DFT results

According to r2SCAN, PuS2 [P4/nmm] (remark: has imaginary modes; without LO-TO splitting) has an ω_max(Γ) of 290 cm^-1.